{"formula": "Sr5V2P2O6", "sg": "P63/mmc", "xc": "r2SCAN+U", "cell volume V (Z = 2) [Å³]": 633.3}
{"formula": "tetragonal barium tungstate", "xc": "SevenNet-l3i5 (machine-learned potential)", "unit cell volume [Å³]": 424.9, "number of atoms in the cell": 24}